Calculated properties

formula, space group, theory, total spin moment [μB/formula unit]
BaLa2Se4, I-42d, r2SCAN+rVV10, 0.00
ZrMo2O8, C2/m, r2SCAN+rVV10, 0.00
ScHf(CN2)2N, C2, HSE06+D3, 0.00
Na3Ta7N12, C2/m, r2SCAN meta-GGA, 0.00